Computed values

Q: What does r²SCAN give for SmPS (space group Pnma, no. 62) (evaluated at temperature T = 300 K)?
A: The κL ∥ a (within one 100 nm grain) is 4.4 W m-1 K-1, the b-axis κph within one 100 nm crystallite is 5.8 W m-1 K-1 and the phonon thermal conductivity in the c direction inside one 100 nm grain is 1.9 W m-1 K-1.

Task: estimate the r2SCAN+U+rVV10 result for MoSnO2 (space group P2/c, no. 13) (evaluated at temperature T = 600 K) (remark: metallic, and in good metals electrons carry most of the heat; the lattice part leaves out scattering by electrons, so may be too high).
Answer: κL ∥ a (within one 100 nm grain) 1.9 W m-1 K-1, b-axis κph within one 100 nm crystallite 3.1 W m-1 K-1 and phonon thermal conductivity in the c direction inside one 100 nm grain 3.4 W m-1 K-1